Calculated properties

[r2SCAN+rVV10] I-42d AgGaSe2(101) on P42/nmc HgI2(001): work of separation = 0.19 J m⁻², minimum interfacial distance = 3.22 Å, interface dipole = 0.22 eV
[r2SCAN] Ti4Ru5Ga (P4/mmm): CIE L* = 81, a* value = -1, b* coordinate in CIELAB colour space = -2, colour coordinate C* (CIELAB) = 2
[HSE06] BeCu2SiTeSe3 (Cm): calculated E_gap = 1.22 eV
[r2SCAN+U] monoclinic MnSiO3 (#15) (remark: without LO-TO splitting): highest phonon wavenumber at q = 0 (without LO–TO splitting) = 1034 cm^-1